First-principles data

1. rhombohedral La2GeI2 (R-3m): PBEsol+D3(BJ) conventional cell volume (hexagonal axes, 15 atoms) 513.4 Å³
2. Zn4AsPN6 (Cm): r2SCAN+D4 unit-cell volume 260.1 Å³, number of atoms in the cell 24
3. orthorhombic V4WCr3N4 (vanadium tungsten chromium nitride) (Amm2): MACE-MPA-0 (machine-learned potential) cell volume 243.9 Å³, number of formula units Z 2, volume per atom 10.16 Å³
4. hexagonal La(OH)3: PBEsol conventional cell volume 138.5 Å³, number of formula units Z 2